DFT results

With r2SCAN+rVV10, we obtain for Ag3S4V (P-43m, no. 215) a total magnetic moment of 0.00 μB/formula unit.
With DFT-r2SCAN, we obtain for HRh3Ta (Pm-3m, no. 221) a magnetic moment per formula unit of 0.00 μB.
Calculations on N18Sc8Ti9Zn (P4/mmm, no. 123) with DFT-r2SCAN yield a magnetic moment per formula unit of 0.00 μB.
Calculations on Y2O2(CN2) (P-3m1) with r2SCAN+rVV10 yield a magnetic moment per formula unit of 0.00 μB.
Calculations on InMoTe3 (Pm, no. 6) with r2SCAN+rVV10 yield a total magnetic moment per formula unit of 0.00 μB.
Calculations on cubic Laves phase GdIr2 with RPBE yield a magnetic moment per formula unit of 7.01 μB.
With DFT-r2SCAN, we obtain for Lu4O12Sn3 (P-1, no. 2) a magnetic moment per formula unit of 0.00 μB.
With DFT-PBE, we obtain for CoH3Tb (Pm-3m, no. 221) (remark: 4f moments left out) a magnetic moment of 0.00 μB per formula unit.
With DFT-r2SCAN, we obtain for Ru2S3Se (P21, no. 4) a net magnetic moment of 0.00 μB per formula unit.
With r2SCAN+U, we obtain for SrMn2F6 (P-31m) (remark: the magnetic order is undecided) a magnetic moment of 10.00 μB per formula unit.
With DFT-PBEsol, we obtain for B4OsPu (Cmmm, no. 65) (remark: not the ground state) a magnetic moment of 4.51 μB/formula unit.
With DFT-r2SCAN, we obtain for CsCl-type nickel beryllide a total magnetic moment per formula unit of 0.00 μB.
With DFT-HSE06, we obtain for LiOsCl6 (P-1) a magnetic moment of 0.00 μB per formula unit.
Calculations on Al2Ge2Th (P-3m1, no. 164) with DFT-r2SCAN yield a net magnetic moment of 0.00 μB per formula unit.
With DFT-r2SCAN, we obtain for Ba4Cr5Ge2HfO8Sc2V (P4/mmm, no. 123) (remark: the magnetic order is undecided) a total spin moment of 6.46 μB per formula unit.
Calculations on Mo3Ni3C (Fd-3m) with DFT-PBE yield a magnetic moment of 0.00 μB/formula unit.
Calculations on MnO12P3V2 (C2/c, no. 15) with r2SCAN+U yield a net moment of 2.00 μB/formula unit.
Calculations on Fe4ScSn4Ti3 (Pm, no. 6) with DFT-r2SCAN yield a magnetic moment of 0.11 μB per formula unit.
Calculations on O4PbZr (Cmmm, no. 65) with DFT-r2SCAN yield a magnetic moment per formula unit of 0.00 μB.
Calculations on BeRuSi (Fdd2, no. 43) with DFT-PBE yield a magnetic moment of 0.00 μB/formula unit.
With PBEsol+SOC, we obtain for B2Ir2Tb (Fddd, no. 70) (remark: other calculations of this phase find no net moment) a total spin moment per formula unit of 5.73 μB.
Calculations on Lu2O6W (P321, no. 150) with DFT-r2SCAN yield a net magnetic moment of 0.00 μB/formula unit.
With DFT-r2SCAN, we obtain for Au2N2Ti3 (P-3m1, no. 164) a total magnetic moment of 1.18 μB/formula unit.
With r2SCAN+D4, we obtain for Bi2S3 (bismuth trisulfide) (C2/m, no. 12) a net magnetic moment per f.u. of 0.00 Bohr magnetons.
With r2SCAN+U+rVV10, we obtain for Fe10Ni2O21Se2 (R32, no. 155) a net magnetic moment per f.u. of 0.00 Bohr magnetons.
Calculations on MnO3Pt (R-3, no. 148) with r2SCAN+U yield a magnetic moment of 0.00 μB/formula unit.
Calculations on FePt (iron platinum) (P4/nmm, no. 129) with DFT-HSE06 (remark: doubtful: it relaxed to a cell whose proportions differ from the given one's by over 8%) yield a net moment per formula unit of 3.66 μB.
With DFT-PBE, we obtain for CuPd3 (Pm-3m, no. 221) a magnetic moment of 0.00 μB/formula unit.
With DFT-r2SCAN, we obtain for MgN3Re (Cmme, no. 67) a net moment per formula unit of 0.00 μB.
With r2SCAN+U+rVV10, we obtain for CuTaO3 (R-3c) a net magnetic moment of 0.00 μB per formula unit.
Calculations on K2ZnO2 (Ibam) with DFT-r2SCAN yield a magnetic moment of 0.00 μB per formula unit.
Calculations on KCr4O8 (I4/m) with DFT-r2SCAN yield a magnetic moment of 9.00 μB/formula unit.